crystal & symmetry & case & functional & bulk elastic modulus [GPa] \\
\hline
L10 CdPt & - & - & r²SCAN & 159 \\
L12 Au$_3$Cu & - & - & r²SCAN & 155 \\
monoclinic Ag$_2$CO$_3$ & - & at 4 GPa & GGA-PBEsol & 95 \\
GdIr$_3$Pt$_2$ & No. 191 & - & MACE-MPA-0 (machine-learned potential) & 214 \\